Computed values

Task: estimate the DFT-PBEsol result for LiMoO3 in #161 (wavelength: 633, thickness: 10).
Answer: reflectance difference between polarizations at 633 nm 45 points and a* − b* 50

Q: What does DFT-PBEsol give for LiSrPo3 in #63 (wavelength: 633, thickness: 10)?
A: The reflectance difference between polarizations at 633 nm is 52 points.

Task: estimate the DFT-PBEsol result for Li2Pt2B in #127 (wavelength: 633, thickness: 10).
Answer: reflectance difference between polarizations at 633 nm 31 points

Task: estimate the DFT-PBEsol result for half-Heusler MgPtSn (wavelength: 633, thickness: 10).
Answer: reflectance difference between polarizations at 633 nm 0 points, mean absorption cross section per unit volume of a small sphere in water at wavelengths from 400 to 700 nm 35.5 μm² per μm³, mean absorption cross section per unit volume of a small sphere in water at wavelengths from 700 to 1350 nm 2.2 μm² per μm³ and mean imaginary relative permittivity ε″ due to interband transitions in the 800–2500 nm range 22.1